Calculated properties

r²SCAN+rVV10 shifted to the HSE06 gap predicts that C9H17CoN6 (P-1) has a long-wavelength refractive index of 1.64, a high-frequency dielectric constant ε∞ of 2.69, a refractive index at 589 nm of 1.66, a long-wavelength birefringence of 0.093, a birefringence at 589 nm of 0.096 and a reciprocal dispersive power of 52. DFT (r2SCAN) predicts that Ti5NbN6 (C2/m) has a Fermi-level density of states of 0.43 per eV per atom. DD-PBE0 gives Ti substituting for Al in Mg2AgAlTe4 (I-42m) (1 in 5) (remark: doubtful) a theoretical largest energy gap near the Fermi level of 2.052 eV. r²SCAN with spin–orbit coupling gives Co6HfSc5 (Cmmm, no. 65) an orbital magnetic moment of hafnium with spins along the b axis of -0.015 Bohr magnetons. DFT (r2SCAN) gives Au6Ni (C2/m, no. 12) (remark: elastically unstable) a second-order elastic constant C44 of 10.5 GPa, a second-order elastic constant C55 of 33.1 GPa, a second-order elastic constant C66 of 17.0 GPa, a second-order elastic constant C15 of 2.3 GPa, a second-order elastic constant C25 of 31.7 GPa and a second-order elastic constant C35 of -1.7 GPa. hybrid DFT (HSE06) predicts that the Nd_{Hg} defect in GaHg2AgS4 (I-42m, no. 121) (remark: 4f levels left out) has an ε(+1/0) − Ev of 1.19 eV and an Ec − ε(+1/0) of 0.00 eV. hybrid DFT (HSE06) gives Rh2BaSi2 (Fddd, no. 70) a theoretical electronic band gap of 0.00 eV. DFT (r2SCAN) gives CeRh2O5 (Pnma) a modulus of rigidity (G) of 77.2 GPa, a Young's modulus E of 207 GPa, a Poisson's ratio (μ) of 0.34, a density ρ of 7.78 g/cc, a B of 217 GPa and a universal anisotropy factor AU of 0.25. r²SCAN+rVV10 predicts that UHICl (R3m) has a ΔE_hull of 15 meV/atom, an energy of cohesion of 4.14 eV per atom, a density ρ of 6.72 g/cc and an energy of formation including the spin-orbit interaction of -1.329 eV per atom. DFT-PBEsol predicts that the Ge_{Pd} defect in NiAs-type palladium monotelluride (1 out of 16) has a density of states within about 0.4 eV of the Fermi energy of 0.508 states/eV per atom. r²SCAN+rVV10 gives C15 Rh2Ca (remark: the magnetic order is undecided) a maximum local magnetic moment of 0.24 Bohr magnetons, a saturation magnetization of 0.10 T, a spin polarization ratio at the Fermi energy (absolute value) of 35 % and an E(lowest non-FM order) − E(FM) of 3 meV per magnetic atom. DFT (r2SCAN) predicts that Ce2LaLiN4 (Cmcm, no. 63) has a conduction-band density-of-states effective mass of 1.4 m0, an effective density of states for electrons at T = 300 K of 4.3e+19 cm⁻³, an energy separation between the two lowest conduction bands of 0.07 eV, a hole eff. mass of 1.2 m0, a hole density-of-states effective mass of 2.3 m0 and an effective density of states for holes at T = 300 K of 8.5e+19 cm⁻³. DFT (r2SCAN) gives Co4MgScB4 (I4_1/amd, no. 141) (nonmagnetic calculation) a density ρ of 5.87 g/cc, an energy of cohesion of 5.31 eV per atom and a density of states at the Fermi level of 0.387 per eV per atom. DFT (r2SCAN) gives BaZn3Al2 (P6/mmm) a modulus of rigidity (G) of 32 GPa and a Young's modulus E of 81 GPa. GFN1-xTB (tight binding) predicts that Al2GaPAs2 (I-4m2, no. 119) has a G_Hill of 32.04 GPa, an isotropic Young's modulus in the Voigt–Reuss–Hill (VRH) scheme of 82.55 GPa, a stiffness matrix element C11 of 115.3 GPa, a stiffness matrix element C12 of 30.51 GPa, a stiffness matrix element C13 of 50.60 GPa and a stiffness matrix element C33 of 91.30 GPa. DFT (r2SCAN) predicts that SnGa5Mg6 (Cmmm, no. 65) has an unscreened Drude plasma energy of 9.24 eV, a lowest unscreened intraband plasma energy over electric-field directions of 8.79 eV, a lowest plasmon energy of 13.17 eV, a negative of the ratio of the real to the imaginary part of the permittivity at 633 nm of 0.63, a solar-weighted absorptance of an optically thick sample of 17 % and a VLT (10 nm film) of 18 %.